Q: What does r²SCAN give for La$_{2}$Ir$_{3}$GaGe$_{4}$ in P$\bar{4}$m2?
A: The plasma frequency ω$_{p}$ is 4.18 eV, the RMS Fermi velocity is 4.82 ×10⁵ m/s, the resistivity–mean free path product (ρλ) is 14.3 ×10⁻¹⁶ Ω m², the lowest Drude plasma frequency is 2.37 eV, the maximum plasma frequency is 4.83 eV and the best-axis ρλ is 11.2 ×10⁻¹⁶ Ω m².

Q: What does r2SCAN+rVV10 give for Ba$_{4}$NbAs$_{4}$ in P4$_{2}$/nmc?
A: The plasma frequency ω$_{p}$ is 0.94 eV, the RMS Fermi velocity is 1.78 ×10⁵ m/s, the resistivity–mean free path product (ρλ) is 109 ×10⁻¹⁶ Ω m², the lowest Drude plasma frequency is 0.93 eV, the maximum plasma frequency is 0.94 eV and the best-axis ρλ is 108 ×10⁻¹⁶ Ω m².

Task: estimate the r²SCAN result for NiPd$_{6}$Au$_{2}$ in Fmmm.
Answer: plasma frequency ω$_{p}$ 5.45 eV, RMS Fermi velocity 4.64 ×10⁵ m/s, resistivity–mean free path product (ρλ) 9.68 ×10⁻¹⁶ Ω m², lowest Drude plasma frequency 5.19 eV, maximum plasma frequency 5.59 eV and best-axis ρλ 8.92 ×10⁻¹⁶ Ω m²

Q: What does r²SCAN give for CaLaY$_{2}$ in R3m?
A: The plasma frequency ω$_{p}$ is 1.82 eV, the RMS Fermi velocity is 2.13 ×10⁵ m/s, the lowest Drude plasma frequency is 1.70 eV and the maximum plasma frequency is 2.03 eV.

Task: estimate the r²SCAN result for CaMg$_{4}$Cu$_{2}$ in P4$_{2}$/mnm.
Answer: plasma frequency ω$_{p}$ 5.32 eV, RMS Fermi velocity 7.71 ×10⁵ m/s, resistivity–mean free path product (ρλ) 14.1 ×10⁻¹⁶ Ω m², lowest Drude plasma frequency 4.87 eV, maximum plasma frequency 6.11 eV and best-axis ρλ 11.3 ×10⁻¹⁶ Ω m²

Q: What does r²SCAN give for Sr$_{12}$MgZn$_{5}$ in Immm?
A: The plasma frequency ω$_{p}$ is 1.88 eV, the RMS Fermi velocity is 2.69 ×10⁵ m/s, the resistivity–mean free path product (ρλ) is 41.1 ×10⁻¹⁶ Ω m², the lowest Drude plasma frequency is 1.72 eV, the maximum plasma frequency is 2.00 eV and the best-axis ρλ is 35.7 ×10⁻¹⁶ Ω m².

Task: estimate the r²SCAN result for Pt$_{7}$Ag$_{3}$ in Amm2.
Answer: plasma frequency ω$_{p}$ 3.90 eV, RMS Fermi velocity 3.03 ×10⁵ m/s, resistivity–mean free path product (ρλ) 12.2 ×10⁻¹⁶ Ω m², lowest Drude plasma frequency 2.84 eV, maximum plasma frequency 4.48 eV and best-axis ρλ 9.78 ×10⁻¹⁶ Ω m²

Task: estimate the r²SCAN result for UNp$_{2}$HfN$_{4}$ in P2/m.
Answer: plasma frequency ω$_{p}$ 1.85 eV, RMS Fermi velocity 2.01 ×10⁵ m/s, resistivity–mean free path product (ρλ) 30.7 ×10⁻¹⁶ Ω m², lowest Drude plasma frequency 1.64 eV, maximum plasma frequency 2.13 eV and best-axis ρλ 25.1 ×10⁻¹⁶ Ω m²

Task: estimate the r²SCAN result for EuPt$_{4}$Hg in F$\bar{4}$3m.
Answer: plasma frequency ω$_{p}$ 3.65 eV, RMS Fermi velocity 3.34 ×10⁵ m/s and resistivity–mean free path product (ρλ) 13.9 ×10⁻¹⁶ Ω m²

Task: estimate the r²SCAN result for Sc$_{6}$Zn$_{2}$In in Immm.
Answer: plasma frequency ω$_{p}$ 1.71 eV, RMS Fermi velocity 1.86 ×10⁵ m/s, resistivity–mean free path product (ρλ) 33.9 ×10⁻¹⁶ Ω m², lowest Drude plasma frequency 0.98 eV, maximum plasma frequency 2.36 eV and best-axis ρλ 19.6 ×10⁻¹⁶ Ω m²

Q: What does r²SCAN give for Sc$_{3}$Ni$_{2}$In in P4/mmm?
A: The plasma frequency ω$_{p}$ is 5.12 eV, the RMS Fermi velocity is 5.40 ×10⁵ m/s, the resistivity–mean free path product (ρλ) is 10.4 ×10⁻¹⁶ Ω m², the lowest Drude plasma frequency is 4.87 eV, the maximum plasma frequency is 5.24 eV and the best-axis ρλ is 9.73 ×10⁻¹⁶ Ω m².

Q: What does r²SCAN give for LaPt2ZnGa in I-4m2?
A: The plasma frequency ω$_{p}$ is 5.39 eV, the RMS Fermi velocity is 6.41 ×10⁵ m/s, the resistivity–mean free path product (ρλ) is 11.3 ×10⁻¹⁶ Ω m², the lowest Drude plasma frequency is 4.24 eV, the maximum plasma frequency is 5.88 eV and the best-axis ρλ is 9.35 ×10⁻¹⁶ Ω m².

Q: What does r²SCAN give for ScCu$_{5}$Sn$_{2}$ in P4/mmm?
A: The plasma frequency ω$_{p}$ is 4.81 eV, the RMS Fermi velocity is 6.40 ×10⁵ m/s, the resistivity–mean free path product (ρλ) is 14.5 ×10⁻¹⁶ Ω m², the lowest Drude plasma frequency is 4.47 eV, the maximum plasma frequency is 4.98 eV and the best-axis ρλ is 14.5 ×10⁻¹⁶ Ω m².

Q: What does r²SCAN give for Sc$_{6}$Mg$_{5}$Ge in Cmmm?
A: The plasma frequency ω$_{p}$ is 2.12 eV, the RMS Fermi velocity is 2.20 ×10⁵ m/s, the resistivity–mean free path product (ρλ) is 26.3 ×10⁻¹⁶ Ω m², the lowest Drude plasma frequency is 1.84 eV, the maximum plasma frequency is 2.47 eV and the best-axis ρλ is 20.1 ×10⁻¹⁶ Ω m².

Q: What does r²SCAN give for Ca$_{3}$In$_{3}$Al in C2/m?
A: The plasma frequency ω$_{p}$ is 3.09 eV, the RMS Fermi velocity is 4.41 ×10⁵ m/s, the resistivity–mean free path product (ρλ) is 24.4 ×10⁻¹⁶ Ω m², the lowest Drude plasma frequency is 2.12 eV, the maximum plasma frequency is 4.22 eV and the best-axis ρλ is 14.1 ×10⁻¹⁶ Ω m².

Task: estimate the r²SCAN result for Zr$_{2}$PdC in Cmcm.
Answer: plasma frequency ω$_{p}$ 2.79 eV, RMS Fermi velocity 2.94 ×10⁵ m/s, resistivity–mean free path product (ρλ) 21.3 ×10⁻¹⁶ Ω m², lowest Drude plasma frequency 2.01 eV, maximum plasma frequency 3.79 eV and best-axis ρλ 13.0 ×10⁻¹⁶ Ω m²